Computed values

Compound; Space group; System; Method; Remark; Result
monoclinic ZrO2; P21/c; N on O's site next to Ti on Zr's site; PBE0; N_O–Ti_Zr(+5) may not be converged; E_b for (N_O–Ti_Zr)⁺⁵ from N_O⁺⁵ + Ti_Zr⁰ (> 0 is attractive) 0.93 eV
monoclinic hafnia; P2₁/c; substitutional Ta impurity at the Hf site paired with a substitutional Ba impurity at the Hf site; DFT (r2SCAN); "the host may rearrange around Ba_Hf–Ta_Hf(+1); the host may rearrange around Ba_Hf(0)"; E_b for (Ba_Hf–Ta_Hf)⁺¹ from Ba_Hf⁰ + Ta_Hf⁺¹ (> 0 is attractive) 0.27 eV